First-principles data

* Mg2SrN2 (space group P-3m1), gap: HSE06, wavelength: 197, period: 100, width: 30, height: 150: Meep, on r2SCAN with the gap of HSE06 wire-grid polarizer extinction ratio at 197 nm 44.9 dB, wire-grid transmittance T at λ = 197 nm 28 %